First-principles data

According to DFT-r2SCAN, Pd8Si2S (space group C2/m, no. 12) has a ⟨q_Bader⟩(Pd) of -0.20 e, a ⟨q_Bader⟩(Si) of 1.01 e and a ⟨q_Bader⟩(S) of -0.45 e.

At the DFT-r2SCAN level, BaMg(CO3)2 (space group R-3c) shows a ⟨q_Bader⟩(Ba) of 1.69 e, a ⟨q_Bader⟩(Mg) of 1.79 e, a ⟨q_Bader⟩(C) of 2.37 e and a ⟨q_Bader⟩(O) of -1.37 e.

At the DFT-r2SCAN level, PtCu4Zn3 (space group Pmma, no. 51) shows a ⟨q_Bader⟩(Pt) of -0.89 e, a ⟨q_Bader⟩(Cu) of 0.02 e and a ⟨q_Bader⟩(Zn) of 0.27 e.

According to r2SCAN+rVV10, LiPbInBr4 (space group P21/m) has a ⟨q_Bader⟩(Li) of 0.89 e, a ⟨q_Bader⟩(Pb) of 1.21 e, a ⟨q_Bader⟩(In) of 0.77 e and a ⟨q_Bader⟩(Br) of -0.72 e.

According to DFT-r2SCAN, LiCaSn (space group P-6m2, no. 187) has a ⟨q_Bader⟩(Li) of 0.85 e, a ⟨q_Bader⟩(Ca) of 1.33 e and a ⟨q_Bader⟩(Sn) of -2.18 e.

At the r2SCAN+rVV10 level, Ba2PdUS5 (space group Cmc21, no. 36) shows a ⟨q_Bader⟩(Ba) of 1.47 e, a ⟨q_Bader⟩(Pd) of 0.19 e, a ⟨q_Bader⟩(U) of 2.10 e and a ⟨q_Bader⟩(S) of -1.05 e.

According to DFT-r2SCAN, Sr3Zn2In4 (space group C2/m, no. 12) has a ⟨q_Bader⟩(Sr) of 1.35 e, a ⟨q_Bader⟩(Zn) of -0.47 e and a ⟨q_Bader⟩(In) of -0.78 e.

According to r2SCAN+U, LiPbVCl6 (space group P312, no. 149) has a ⟨q_Bader⟩(Li) of 0.91 e, a ⟨q_Bader⟩(Pb) of 1.39 e, a ⟨q_Bader⟩(V) of 1.80 e and a ⟨q_Bader⟩(Cl) of -0.68 e.

According to DFT-r2SCAN, Ba3TaN3Cl2 (space group P63cm) has a ⟨q_Bader⟩(Ba) of 1.49 e, a ⟨q_Bader⟩(Ta) of 2.34 e, a ⟨q_Bader⟩(N) of -1.72 e and a ⟨q_Bader⟩(Cl) of -0.83 e.

According to DFT-r2SCAN, AgAsSe2 (space group P4mm, no. 99) has a ⟨q_Bader⟩(Ag) of 0.39 e, a ⟨q_Bader⟩(As) of 0.51 e and a ⟨q_Bader⟩(Se) of -0.45 e.

According to DFT-r2SCAN, Zr4BiSbAs2 (space group P-6m2, no. 187) has a ⟨q_Bader⟩(Zr) of 1.53 e, a ⟨q_Bader⟩(Bi) of -1.21 e, a ⟨q_Bader⟩(Sb) of -1.32 e and a ⟨q_Bader⟩(As) of -1.80 e.

According to DFT-r2SCAN, Ta2Nb5W5 (space group C2/m, no. 12) has a ⟨q_Bader⟩(Ta) of 0.19 e, a ⟨q_Bader⟩(Nb) of 0.48 e and a ⟨q_Bader⟩(W) of -0.56 e.

At the DFT-r2SCAN level, GdYCu2O4 (space group P-3m1, no. 164) shows a ⟨q_Bader⟩(Gd) of 2.14 e, a ⟨q_Bader⟩(Y) of 2.24 e, a ⟨q_Bader⟩(Cu) of 0.54 e and a ⟨q_Bader⟩(O) of -1.37 e.

At the DFT-r2SCAN level, KAu(IO3)4 (space group P1, no. 1) shows a ⟨q_Bader⟩(K) of 0.90 e, a ⟨q_Bader⟩(Au) of 1.29 e, a ⟨q_Bader⟩(I) of 2.68 e and a ⟨q_Bader⟩(O) of -1.08 e.

At the r2SCAN+U+rVV10 level, Li6TiI8 (space group R-3m, no. 166) shows a ⟨q_Bader⟩(Li) of 0.91 e, a ⟨q_Bader⟩(Ti) of 1.37 e and a ⟨q_Bader⟩(I) of -0.85 e.

According to DFT-r2SCAN, In2Sn7 (space group P-31m, no. 162) has a ⟨q_Bader⟩(In) of 0.10 e and a ⟨q_Bader⟩(Sn) of -0.03 e.

According to r2SCAN+rVV10, Y8As4Se3 (space group C2/m, no. 12) has a ⟨q_Bader⟩(Y) of 1.61 e, a ⟨q_Bader⟩(As) of -1.99 e and a ⟨q_Bader⟩(Se) of -1.63 e.

According to DFT-r2SCAN, WMnAl2 (space group P4mm) has a ⟨q_Bader⟩(W) of -1.29 e, a ⟨q_Bader⟩(Mn) of -1.13 e and a ⟨q_Bader⟩(Al) of 1.21 e.

According to r2SCAN+rVV10, LaAl3Br12 (space group P3121, no. 152) has a ⟨q_Bader⟩(La) of 2.02 e, a ⟨q_Bader⟩(Al) of 2.36 e and a ⟨q_Bader⟩(Br) of -0.76 e.

According to DFT-r2SCAN, SrNi4Ge6 (space group I-42m, no. 121) has a ⟨q_Bader⟩(Sr) of 1.32 e, a ⟨q_Bader⟩(Ni) of -0.21 e and a ⟨q_Bader⟩(Ge) of -0.08 e.

At the DFT-r2SCAN level, Ca4AuSn8 (space group Pmm2, no. 25) shows a ⟨q_Bader⟩(Ca) of 1.37 e, a ⟨q_Bader⟩(Au) of -1.21 e and a ⟨q_Bader⟩(Sn) of -0.53 e.

According to r2SCAN+rVV10, SrMgI4 (space group P2/m, no. 10) has a ⟨q_Bader⟩(Sr) of 1.52 e, a ⟨q_Bader⟩(Mg) of 1.68 e and a ⟨q_Bader⟩(I) of -0.80 e.

According to DFT-r2SCAN, Ba14Au6N3 (space group P3m1) has a ⟨q_Bader⟩(Ba) of 1.10 e, a ⟨q_Bader⟩(Au) of -1.61 e and a ⟨q_Bader⟩(N) of -1.85 e.

At the r2SCAN+rVV10 level, SrCaP2 (space group P-62m, no. 189) shows a ⟨q_Bader⟩(Sr) of 1.41 e, a ⟨q_Bader⟩(Ca) of 1.42 e and a ⟨q_Bader⟩(P) of -1.41 e.

At the DFT-r2SCAN level, K4BaSi3O9 (space group Ama2) shows a ⟨q_Bader⟩(K) of 0.86 e, a ⟨q_Bader⟩(Ba) of 1.62 e, a ⟨q_Bader⟩(Si) of 3.31 e and a ⟨q_Bader⟩(O) of -1.66 e.

According to DFT-r2SCAN, V6Ga7 (space group Cm, no. 8) has a ⟨q_Bader⟩(V) of 0.50 e and a ⟨q_Bader⟩(Ga) of -0.43 e.

At the DFT-r2SCAN level, Sc4Sb3As (space group Cmmm) shows a ⟨q_Bader⟩(Sc) of 1.61 e, a ⟨q_Bader⟩(Sb) of -1.56 e and a ⟨q_Bader⟩(As) of -1.74 e.

According to DFT-r2SCAN, VMnFeSi (space group F-43m) has a ⟨q_Bader⟩(V) of 1.03 e, a ⟨q_Bader⟩(Mn) of -0.26 e, a ⟨q_Bader⟩(Fe) of -0.54 e and a ⟨q_Bader⟩(Si) of -0.22 e.

At the DFT-r2SCAN level, ThSiH (space group Cmcm, no. 63) shows a ⟨q_Bader⟩(Th) of 1.76 e, a ⟨q_Bader⟩(Si) of -1.09 e and a ⟨q_Bader⟩(H) of -0.68 e.

At the r2SCAN+rVV10 level, Au2BiSb2 (space group R-3m) shows a ⟨q_Bader⟩(Au) of -0.67 e, a ⟨q_Bader⟩(Bi) of 0.61 e and a ⟨q_Bader⟩(Sb) of 0.37 e.

At the r2SCAN+rVV10 level, K2LiHgCl5 (space group Cmc21, no. 36) shows a ⟨q_Bader⟩(K) of 0.86 e, a ⟨q_Bader⟩(Li) of 0.90 e, a ⟨q_Bader⟩(Hg) of 0.94 e and a ⟨q_Bader⟩(Cl) of -0.71 e.

At the DFT-r2SCAN level, HfTiCoCu (space group F-43m, no. 216) shows a ⟨q_Bader⟩(Hf) of 1.36 e, a ⟨q_Bader⟩(Ti) of 1.25 e, a ⟨q_Bader⟩(Co) of -1.41 e and a ⟨q_Bader⟩(Cu) of -1.21 e.